Simulation summary

Li3LaO3 (space group P6_3/mmc); HSE06 hybrid DFT; magnetic moment 0.0 Bohr magnetons per atom